DFT results

enargite-type Cu$_3$PSe$_4$
functional: GW (G0W0 from r²SCAN)
QP weight at the VBM: 0.68
Z(CBM): 0.72